DFT results

When Sr2ClF3 (Pn-3m) is calculated with DFT (PBEsol) (remark: doubtful: the cell and its end members may not have kept one structure), the SrF2–SrCl2 mixing energy (Fm-3m endmembers as reference) is 195.9 meV/atom.